First-principles data

NiRh4In5 (P4/mmm)
functional: r2SCAN
color coordinate L*: 74
CIE a*: 1
color parameter b*: 6
metric chroma C*_ab: 6

WTiMoS6 (P3m1)
functional: r2SCAN+rVV10
ΔE_f: -1.2 eV per atom

ε-titanium(II) oxide
functional: r2SCAN+U
remark: metallic, and in good metals electrons carry most of the heat
electronic thermal conductivity at 300 K from the Wiedemann–Franz law (r2SCAN): 29 W m⁻¹ K⁻¹
B/G: 1.43
longitudinal wave speed c_L: 8.54 km/s
shear sound velocity: 5.14 km/s
mean sound speed: 5.69 km/s
Debye temperature: 774 K
minimum lattice thermal conductivity κ_min: 2.2 W m⁻¹ K⁻¹
experiment: TiO (cubic, Fm-3m): Debye temperature 612 K

YPd9Zn2 (P4/mmm)
functional: r2SCAN
Pd–Zn nearest-neighbor distance: 2.70 Å
minimum Pd–Pd interatomic distance: 2.71 Å
Y–Pd nearest-neighbor distance: 2.83 Å

HfNi11P (C2/m)
functional: r2SCAN
Fermi-level DOS including spin-orbit effects: 1.02 per eV per atom
atomization energy per atom with SOC: 4.81 eV per atom

La2YAu2 (P4/mbm)
functional: r2SCAN
La-5d N(E_F) per eV per La atom: 1.23
La-4f N(E_F) per eV per La atom: 0.15
Y-4d N(E_F) per eV per Y atom: 1.19
Au-5d N(E_F) per eV per Au atom: 0.059

Mg8Ag2Sn (C2/m)
functional: r2SCAN
Fermi-level DOS including spin-orbit effects: 0.33 per eV per atom

Cr2As (P4/nmm)
functional: r2SCAN
unscreened Drude plasma frequency ħω_p: 2.90 eV
lowest bulk plasmon energy: 18.26 eV
solar absorptance of an opaque sample: 51 %
visible light transmittance of a 10 nm film: 31 %
interband ε_2 averaged over 800–2500 nm: 28

Ca2Mg6Zn (C2/m)
functional: r2SCAN
hyperbolic window width: 0.00 eV
interband ε_2 averaged over 800–2500 nm: 55

Na3Li2RuO6 (C2/m)
functional: r2SCAN
magnetization M: 0.1 Bohr magnetons per atom

GaAl3N4 (Pmn21), at 300 K
functional: r2SCAN
ω at 50% κ_ph accumulation: 100 1/cm
ω at 90% κ_ph accumulation: 283 1/cm

Ga7Te10 (R32), (11-20) surface, ending in Te over 2 Te, from the bulk band edges
functional: HSE06
E_vac − E_CBM: 3.7 eV